Computed values

MnZrO3 in R3c
functional: r2SCAN+U
volume: 12.2 Å^3/atom